With PET-OMAD-S+D3(BJ) (machine-learned potential), we obtain for rhombohedral Si3GeO8 in R-3 a volume of the conventional unit cell (hexagonal axes) of 273.1 Å³, a number of atoms in the cell of 36 and a volume per atom of 7.585 Å³.
With PBE, we obtain for hexagonal NbC (niobium carbide) in P6_3/mmc a cell volume of 45.02 Å³ and a number of formula units Z of 2.
Calculations on tetragonal barium zirconium hafnium oxide (Ba2ZrHfO6) in P4/mmm with vdW-DF-C09 yield a volume of the unit cell of 146.1 Å³ and a number of atoms in the cell of 10.
With vdW-DF-cx, we obtain for monoclinic KBaB5O9 in P2_1/c a unit cell volume (Z = 4) of 789.1 Å³.
Calculations on HfSi in Cmmm with PBEsol yield a cell volume V (4 atoms) of 68.44 Å³.
With r2SCAN+rVV10, we obtain for trigonal Mn2SCl2 in P-3m1 a unit cell volume (Z = 1) of 101.4 Å³ and a volume per atom of 20.29 Å³.
With PBEsol, we obtain for KNiRhCl6 in P-31m a volume of the conventional unit cell (18 atoms) of 453.7 Å³.
With PBEsol, we obtain for La3ScS4 in Cmmm a volume of the unit cell of 361.9 Å³ and a number of formula units Z of 2.
Calculations on orthorhombic zirconium carbide (Zr3C4) in Immm with r2SCAN yield a conventional cell volume of 173.6 Å³ and a number of atoms in the cell of 14.
Calculations on LaAuTe in P4/nmm with HISS yield a conventional cell volume (Z = 2) of 175.4 Å³.
With r2SCAN, we obtain for triclinic silver mercury vanadium oxide (Ag3HgVO4) in P1 a unit cell volume of 277.0 Å³, a number of atoms in the cell of 18 and a volume per atom of 15.39 Å³.
With HSE06+D3, we obtain for HSbSe2 in C2/m a unit-cell volume of 386.8 Å³ and a number of formula units Z of 4.